Calculated properties

| compound | symmetry | case | method | surface ionisation energy [eV] |
|---|---|---|---|---|
| SrCaSiO₄(010) | P2₁/m, No. 11 | O termination above SrCaSiO₂, from the bulk band edges | hybrid DFT (HSE06) | 7.8 |